Computed values

According to MS-PBEl, PdSn4 [Ccce] has a unit cell volume of 477.1 Å³ and a number of formula units Z of 4.
At the PET-OMat-S (machine-learned potential) level, GaIn2BN4 [Cm] shows a cell volume of 197.6 Å³, a number of formula units Z of 2 and a volume per atom of 12.35 Å³.
At the r2SCAN+rVV10 level, ScIn2S4 [R-3m] shows a conventional cell volume (hexagonal axes, 21 atoms) of 504.6 Å³.
At the SCAN level, ST12 silicon shows a unit-cell volume (12 atoms) of 217.6 Å³.
According to r²SCAN, NbWB2 [Amm2] has a unit cell volume of 86.56 Å³ and a number of formula units Z of 2.
According to r²SCAN, Ti20PtCu16P24Te8 [P-3m1] has a cell volume (Z = 1) of 1154 Å³.
At the PBEsol level, Mo2CrN3 [R32] shows a conventional cell volume (hexagonal axes) of 331.7 Å³, a number of atoms in the cell of 36 and a volume per atom of 9.215 Å³.
At the SevenNet-l3i5 (machine-learned potential) level, TaNb5Fe7 [R3m] shows a unit cell volume (hexagonal axes, 39 atoms) of 554.6 Å³ and a volume per atom of 14.22 Å³.